First-principles data

At the HSE06 level, In5Al7O18 (P-31m) shows an elastic modulus E at the HSE06 level of 272 GPa, a shear modulus calculated with the HSE06 hybrid functional of 105 GPa and a bulk modulus of 213 GPa.